formula, space group, method, bulk modulus [GPa], experiment
CaC2-type LuC₂, -, r²SCAN, 132, -
trigonal BaAlGeH, P3m1, PET-OMAD-S (machine-learned potential), 47, -
orthorhombic WFeP, Pnma, r²SCAN, 306, -
InGa2P2As, P3m1, GFN1-xTB (tight binding), 69, -
cubic Li₃PS₄, P4̄3m, r²SCAN, 12, -
cubic LiI, -, LDA, 26, "bulk modulus = 17.26 GPa (298 K, isothermal)"
Ta2V3Si, P63/mmc, r²SCAN, 207, -
orthorhombic ReMn₂B₆, Cmcm, GGA-PBE, 299, -